monoclinic Sm5Ru2O12 (space group C2/m, no. 12) / r2SCAN / net magnetic moment excluding 4f moments: 0.00 μB per formula unit